{"compound": "Mg4SnGeO8", "space_group": "F-43m, #216", "method": "PBEsol+D3(BJ)", "energy of mixing ΔE_mix (reference states: Mg2GeO4 and Mg2SnO4, both in space group Fd-3m) [meV per atom]": 10.02}